According to HSE (33% exact exchange) defect energies in mass action, GaAs doped to 10^18.8 cm⁻³ with zinc, grown at 600 °C in 10^−1 bar of hydrogen with the anion chemical potential a fraction 0.33 of the way from the anion-poor to the anion-rich limit, and subsequently annealed at 475 °C has a log10 of the holes per cm³ of 18.80 and a supersaturation of -0.187 eV.
At the VASP (PBEsol) level, germanium-doped GaSb containing 40 mol% AlSb, with a dopant concentration of 10^19.1 cm⁻³, after growth in 10^−3 bar of hydrogen at 520 °C and anion share 0.5 followed by annealing at 350 °C shows a log10 of the holes per cm³ of 19.10, a log10 of the solubility per cm³ of 20.17 and a supersaturation of -0.303 eV.
At the DFT code (r2SCAN) level, GaSe:Cd ([Cd] = 10^15.3 cm⁻³, growth temperature 600 °C, anion share 0) shows a log10 of the holes per cm³ of 15.24, an acceptor level of 0.124 eV, a log10 of the compensating charge per cm³ of 14.24, a log10 of the solubility per cm³ of 17.29 and a supersaturation of -0.523 eV.
According to VASP (PBEsol), MoS2:Nb ([Nb] = 10^17.6 cm⁻³, growth temperature 1100 °C, anion share 0.6) has a log10 of the holes per cm³ of 17.33, an acceptor level of 0.0980 eV, a log10 of the solubility per cm³ of 20.84 and a supersaturation of -1.45 eV.
At the VASP (PBEsol) level, 4H-SiC co-doped with Al (10^20.2 cm⁻³) and N (10^19 cm⁻³) and grown at 1600 °C with an anion share of 1 shows a log10 of the holes per cm³ of 19.71, an acceptor level of 0.160 eV, a log10 of the compensating charge per cm³ of 18.18 and a supersaturation of 0.0352 eV.
At the HSE (33% exact exchange) defect energies in mass action level, SnS:K ([K] = 10^18.8 cm⁻³, growth temperature 300 °C, anion share 0.7) shows a log10 of the holes per cm³ of 18.80, a log10 of the compensating charge per cm³ of 14.3, a log10 of the solubility per cm³ of 17.74 and a supersaturation of 0.221 eV.
According to VASP (PBEsol with hybrid band edges), GaSb doped to 10^19.3 cm⁻³ with zinc, grown at 700 °C in 10^−1 bar of hydrogen with the anion chemical potential a fraction 1 of the way from the anion-poor to the anion-rich limit, and subsequently annealed at 400 °C has a log10 of the holes per cm³ of 19.30, a log10 of the solubility per cm³ of 20.52 and a supersaturation of -0.628 eV.
According to VASP (PBEsol with hybrid band edges), 10^18 cm⁻³ B-doped Si after growth at 1200 °C in 10^−2 bar of hydrogen followed by an anneal at 375 °C has a log10 of the holes per cm³ of 17.95, an acceptor level of 0.0274 eV, a log10 of the solubility per cm³ of 19.95 and a supersaturation of -0.766 eV.
At the VASP (PBEsol with hybrid band edges) level, CuGaSe2 grown at 650 °C (anion share 1, Cu share 0.75) with Mg at a doping level of 10^18.8 cm⁻³ shows a log10 of the holes per cm³ of 17.71 and a log10 of the compensating charge per cm³ of 20.23.
According to our DFT code (r2SCAN), InSe:Zn ([Zn] = 10^15.3 cm⁻³, growth temperature 600 °C, anion share 1) has a log10 of the holes per cm³ of 15.25, an acceptor level of 0.0880 eV, a log10 of the compensating charge per cm³ of 14.33 and a supersaturation of -0.330 eV.
At the VASP (PBEsol with hybrid band edges) level, WS2:Nb ([Nb] = 10^20.62 cm⁻³, growth temperature 1100 °C, anion share 0.7) shows a log10 of the holes per cm³ of 20.62, an acceptor level of 0.186 eV and a supersaturation of 0.126 eV.
According to our DFT code (r2SCAN), GaAs doped to 10^16.4 cm⁻³ with beryllium, grown at 500 °C in 10^−1 bar of hydrogen with the anion chemical potential a fraction 0.8 of the way from the anion-poor to the anion-rich limit, and subsequently annealed at 400 °C has a log10 of the holes per cm³ of 16.39 and a supersaturation of -1.01 eV.
At the HSE with exchange set by host (25% Si, 33% Ge) level, as-grown Si:Ga (Ga concentration 10^19.43 cm⁻³, growth at 1100 °C) shows a log10 of the holes per cm³ of 19.43, a log10 of the compensating charge per cm³ of 12.32, a log10 of the solubility per cm³ of 19.90 and a supersaturation of -0.238 eV.
At the VASP (PBEsol with hybrid band edges) level, CuBr:Li ([Li] = 10^16 cm⁻³, growth temperature 350 °C, anion share 0.7) shows a log10 of the holes per cm³ of 16.05, an acceptor level of 0.238 eV, a log10 of the compensating charge per cm³ of 20.02 and a supersaturation of -0.751 eV.
According to HSE (33% exact exchange) defect energies in mass action, GaSb:Be ([Be] = 10^20.27 cm⁻³, growth temperature 700 °C, anion share 0.82) has a log10 of the holes per cm³ of 20.26, a log10 of the compensating charge per cm³ of 18.33 and a supersaturation of 0.0303 eV.
At the DFT code (r2SCAN) level, WSe2:Nb ([Nb] = 10^20.32 cm⁻³, growth temperature 1100 °C, anion share 0.85) shows a log10 of the holes per cm³ of 20.32, an acceptor level of 0.0823 eV, a log10 of the solubility per cm³ of 20.96 and a supersaturation of -0.406 eV.
According to VASP (PBEsol with hybrid band edges), ZnTe:P ([P] = 10^18.5 cm⁻³, growth temperature 1000 °C, anion share 0) has a log10 of the holes per cm³ of 18.34, a log10 of the compensating charge per cm³ of 17.19, a log10 of the solubility per cm³ of 19.54 and a supersaturation of -0.505 eV.
According to our DFT code (r2SCAN), 4H-SiC, doped with 10^17.7 cm⁻³ Ga, grown at 2200 °C with anion share 1 and 10^−3 bar of hydrogen, annealed at 1250 °C (remark: hydrogen from H2 or its compound with the anion, whichever gives it the lower chemical potential) has a log10 of the holes per cm³ of 17.07.